According to r²SCAN+U, DyMnO3 (space group P63cm) (remark: 4f levels left out) has an energy above the ground-state hull of 0.0 meV/atom, a mass per unit volume of 7.10 g/cm^3 and a net magnetic moment excluding 4f moments of 1.33 μB per formula unit. According to r²SCAN+U+rVV10, KCdCo₂Cl₈ (space group No. 2) has an energy above the ground-state hull of 99 meV/atom and a mass per unit volume of 3.07 g/cm^3. At the r²SCAN with HSE06 band edges level, antisite zinc on the aluminum sublattice in La₃ZnAlS₇ (space group No. 173) (remark: further charges may be stable) shows a charge-state transition level (1+/1-) referenced to the VBM of 0.51 eV and a charge-state transition level (1+/1-) under the CBM of 2.80 eV. At the HISS level, manganese on the nickel site in YRh₂NiB (space group No. 10) (1 in 6) shows a DOS within ~0.4 eV of EF of 0.114 states/eV per atom, a spin polarization ratio near the Fermi energy of -46.09 %, a cell spin magnetic moment of 3.07 μ_B and a largest atomic spin magnetic moment of 3.219 μ_B. According to r2SCAN, Y3CrAl3Si2 (space group P-62m) has a shear modulus G of 72.4 GPa, a Young's modulus E of 172 GPa, a Poisson ratio of 0.19, a mass per unit volume of 4.29 g/cm^3, a bulk modulus (K) of 90.8 GPa and a universal anisotropy of 0.21. According to r2SCAN, ScSnF7 (space group P21) has a bulk modulus of 39 GPa. At the r2SCAN level, BaAg₂ (space group No. 191) shows an ωp of 4.07 eV, a root-mean-square Fermi velocity of 7.54 ×10⁵ m/s, an interconnect figure of merit ρλ of 22.9 ×10⁻¹⁶ Ω m², a lowest free-carrier plasma energy of 3.26 eV, a maximum Drude plasma frequency of 4.42 eV and a ρ × λ (best axis) of 19.7 ×10⁻¹⁶ Ω m². According to r²SCAN + spin-orbit coupling, free carriers (electrons) in Sb₈Se₉S₃ (space group No. 2) (remark: The undoped crystal's own electrons and holes change the coefficient by 10 μV/K or more up to 10¹⁸ per cm³ at 900 K, and the second set's often at heavier doping and lower temperature too. Those values hang on the gap, and on giving electrons and holes the same relaxation time. r2SCAN usually makes a gap too narrow. In the DFT code and without spin-orbit coupling, HSE06 gives these bands a gap of 1.48 eV) has a thermopower at 900 K for a doping level of 1e+18 cm⁻³ of -599 uV/K, a thermopower at 900 K for a doping level of 1e+19 cm⁻³ of -428 uV/K, a thermopower at 900 K for a doping level of 1e+20 cm⁻³ of -234 uV/K and a thermopower at 900 K for a doping level of 1e+21 cm⁻³ of -67 uV/K. According to r2SCAN, Ca₅Pt₂Ge (space group No. 140) (remark: metallic, and in good metals electrons carry most of the heat) has a bulk modulus divided by modulus of rigidity of 2.14, a longitudinal sound velocity of 3.75 km s⁻¹, a transverse speed of sound of 2.01 km s⁻¹, an average acoustic velocity of 2.25 km s⁻¹, a T_Debye of 226 K and a minimal lattice thermal conductivity (k_min) of 0.49 W/m·K. At the HSE06 level, fluorine on the selenium site in Ba₄SeS₃ (space group No. 65) (remark: further charges may be stable) shows a charge-state transition level (1+/0) referenced to the VBM of 2.96 eV and a charge-state transition level (1+/0) under the CBM of 0.04 eV. According to r²SCAN+rVV10, Na₃Ce₂USe₆ (space group No. 12) has an electron effective mass at 4° from the a axis of 0.76 mₑ, a me* at 4° from the ab-plane normal of 0.78 mₑ and an effective mass of electrons along the crystallographic b axis of 0.79 mₑ. At the r2SCAN level, Ca2Ag2In (space group C2/c) shows a D(EF) of 0.52 per eV per atom. At the r2SCAN level, β-Cu₂V₂O₇ shows a shear modulus G of 30 GPa and a Young's modulus E of 81 GPa. According to r²SCAN+U, Sr₂MnUO₆ (space group No. 14) (remark: without LO-TO splitting) has an ω_max(Γ) of 691 1/cm. At the r²SCAN + spin-orbit coupling level, NaTl2PS4 (space group I-42m) shows a r2SCAN gap with SOC of 1.43 eV. At the r²SCAN+rVV10 level, Sn₂Se₃ (space group No. 164) shows a maximum ρλ over the transport axes of 38.7 ×10⁻¹⁶ Ω m².